wolframite-type magnesium tungstate by the Bethe-Salpeter equation (on r2SCAN's bands) → Bethe-Salpeter binding energy Eb of the first singlet exciton 1.243 eV, first bright exciton energy above S1 130 meV, energy difference ΔE between the first non-dark singlet state and the lowest singlet state 130 meV, total oscillator strength density of the lowest-lying bright exciton 1.34 per nm³, polarization-maximized oscillator strength of the lowest bright excitonic transition 4.0 per nm³, exciton singlet–triplet splitting 296.4 meV
Li3TlF6 [P31c], gap: G0W0 by the Bethe-Salpeter equation (on r2SCAN's bands) → Bethe-Salpeter binding energy Eb of the first singlet exciton 1.475 eV, first bright exciton energy above S1 82 meV, energy difference ΔE between the first non-dark singlet state and the lowest singlet state 42 meV, total oscillator strength density of the lowest-lying bright exciton 0.43 per nm³, polarization-maximized oscillator strength of the lowest bright excitonic transition 1.3 per nm³, exciton singlet–triplet splitting 1008.2 meV
TlBa2F7 [P2_1/c, No. 14] by the Bethe-Salpeter equation (on r2SCAN's bands) → Bethe-Salpeter binding energy Eb of the first singlet exciton 1.798 eV, exciton singlet–triplet splitting 512.5 meV, polarization-maximized oscillator strength of the lowest bright excitonic transition 0.3 per nm³, total oscillator strength density of the lowest-lying bright exciton 0.11 per nm³, energy difference ΔE between the first non-dark singlet state and the lowest singlet state 5 meV, first bright exciton energy above S1 309 meV
BaB3N3F2 [P-1, No. 2] by the Bethe-Salpeter equation (on r2SCAN's bands) → Bethe-Salpeter binding energy Eb of the first singlet exciton 1.110 eV, first bright exciton energy above S1 22 meV, energy difference ΔE between the first non-dark singlet state and the lowest singlet state 22 meV, total oscillator strength density of the lowest-lying bright exciton 4.17 per nm³, polarization-maximized oscillator strength of the lowest bright excitonic transition 12.5 per nm³, exciton singlet–triplet splitting 124.3 meV